Simulation summary

Compound	Space group	Theory	Remark	Total magnetic moment [μB per formula unit]
KYSn4S10	C2/m	r2SCAN+rVV10	-	0.00
VAu$_{3}$	P6$_{3}$/mmc	DFT-PBEsol	-	0.00
L12 Ni$_{3}$Ga	-	LDA (VWN)	-	0.48
AgCu$_{2}$O$_{4}$	C2/m	DFT-r2SCAN	-	0.00
LiGaO$_{2}$	Pmc2$_{1}$	DFT-HSE06	-	0.00
ZrTi$_{2}$H$_{4}$	Fd$\bar{3}$m	DFT-r2SCAN	-	0.00
Ca$_{2}$CoNbO$_{6}$	P2$_{1}$/c	r2SCAN+U	-	0.00
TiLi$_{2}$	P6$_{3}$/mmc	DFT-PBE	doubtful; another spin order may be lower	2.30
Li$_{4}$TlI$_{5}$	I4/m	r2SCAN+rVV10	-	0.00
SrIBrF	C2/m	DFT-r2SCAN	-	0.00
TbBiTe3	R3m	r2SCAN+rVV10	4f moments left out	0.00
RbInClF	Cc	DFT-r2SCAN	-	0.00